First-principles data

crystal & space group & system & theory & result \\
\hline
Ac₂GeCl₂ & #164 & absolute temperature 600 K & r²SCAN+rVV10 & median free path (heat carriers) 20 nm; median speed (heat carriers) 1.9 km/s; median lifetime (heat carriers) 9.4 ps \\
phenakite (beryllium silicate) & - & absolute temperature 300 K & r2SCAN meta-GGA & median free path (heat carriers) 170 nm; median speed (heat carriers) 5.6 km/s; median lifetime (heat carriers) 31 ps \\
LaWN3 & R3c & at 600 K & r2SCAN meta-GGA & median free path (heat carriers) 5.3 nm; median speed (heat carriers) 3.1 km/s; median lifetime (heat carriers) 2.6 ps \\
4H-ZnS & P63mc & at 300 K & r2SCAN meta-GGA & median free path (heat carriers) 330 nm; median speed (heat carriers) 2.7 km/s; median lifetime (heat carriers) 110 ps \\
Al₄P₆S₁₈ & #5 & absolute temperature 300 K & r²SCAN+rVV10 & median free path (heat carriers) 81 nm; median speed (heat carriers) 3.7 km/s; median lifetime (heat carriers) 19 ps \\
K₂Mn₃V₂O₁₁C & #176 & absolute temperature 600 K & r²SCAN+U & median free path (heat carriers) 7.3 nm; median speed (heat carriers) 2.8 km/s; median lifetime (heat carriers) 2.4 ps \\
Sc₂MnSe₂S₂ & #8 & absolute temperature 600 K & r2SCAN meta-GGA & median free path (heat carriers) 9.3 nm; median speed (heat carriers) 2.7 km/s; median lifetime (heat carriers) 3.1 ps \\
CaP₂N₄ & #9 & absolute temperature 300 K & r2SCAN meta-GGA & median free path (heat carriers) 27 nm; median speed (heat carriers) 4.1 km/s; median lifetime (heat carriers) 6.6 ps \\
HfAsO₄F & #12 & absolute temperature 600 K & r2SCAN meta-GGA & median free path (heat carriers) 12 nm; median speed (heat carriers) 3.0 km/s; median lifetime (heat carriers) 3.5 ps \\
MnThTe3 & Cmcm & at 300 K & r²SCAN+rVV10 & median free path (heat carriers) 10 nm; median speed (heat carriers) 1.7 km/s; median lifetime (heat carriers) 6.2 ps \\
PdNiO₃ & #148 & absolute temperature 300 K & r²SCAN+U & median free path (heat carriers) 110 nm; median speed (heat carriers) 3.5 km/s; median lifetime (heat carriers) 25 ps \\
YAlWO6 & P-31c & at 600 K & r2SCAN meta-GGA & median free path (heat carriers) 15 nm; median speed (heat carriers) 3.1 km/s; median lifetime (heat carriers) 4.2 ps \\
silver(II) sulfate & #2 & absolute temperature 300 K & r2SCAN meta-GGA & median free path (heat carriers) 13 nm; median speed (heat carriers) 2.5 km/s \\
neodymium stannate & #227 & absolute temperature 300 K & r2SCAN meta-GGA & median free path (heat carriers) 93 nm; median speed (heat carriers) 3.4 km/s; median lifetime (heat carriers) 26 ps \\
Pb₂GeSe₄O₁₂ & #14 & absolute temperature 600 K & r2SCAN meta-GGA & median free path (heat carriers) 12 nm; median speed (heat carriers) 1.8 km/s; median lifetime (heat carriers) 5.6 ps \\
Hg₂GeO₄ & #70 & absolute temperature 300 K & r²SCAN+rVV10 & median free path (heat carriers) 16 nm; median speed (heat carriers) 1.7 km/s; median lifetime (heat carriers) 10 ps \\